Calculated properties

r²SCAN predicts that tantala (C2, No. 5) has a hydrostatic bulk modulus of 51.5 GPa.
r²SCAN gives La3Cu2In4 (C2/m) a hydrostatic bulk modulus of 58.5 GPa.
r2SCAN+rVV10 predicts that SrCaAg2Sb2 (P-3m1) has a hydrostatic bulk modulus of 46.5 GPa.
r2SCAN+rVV10 gives SrSnS2 (P4/mmm, No. 123) a hydrostatic bulk modulus of 57.7 GPa.
r2SCAN+U gives Mn2FeO4 (I41/amd) a hydrostatic bulk modulus of 146 GPa.
r²SCAN predicts that Sr4Ag3Ge (Pmm2, No. 25) has a hydrostatic bulk modulus of 31.8 GPa.
r2SCAN+rVV10 gives La5Ge2Bi2 (Cmce, No. 64) a hydrostatic bulk modulus of 48.8 GPa.
r²SCAN predicts that LaZrSn (P4/nmm) has a hydrostatic bulk modulus of 64.4 GPa.
r2SCAN+rVV10 predicts that Ca2BiF (P2_1/c, No. 14) has a hydrostatic bulk modulus of 42.7 GPa.
r²SCAN gives Yb(NH2)2 (I4_1/amd, No. 141) a hydrostatic bulk modulus of 41.3 GPa.
r²SCAN predicts that V5As4 (I4/m, No. 87) has a hydrostatic bulk modulus of 90.6 GPa.
r²SCAN gives Pd5Pt6Ag (Immm, No. 71) a hydrostatic bulk modulus of 212 GPa.
r²SCAN gives CaMgNbO4F (C2/c, No. 15) a hydrostatic bulk modulus of 78.3 GPa.
r²SCAN predicts that Ca2ScInO5 (Cmc2_1, No. 36) has a hydrostatic bulk modulus of 59.2 GPa.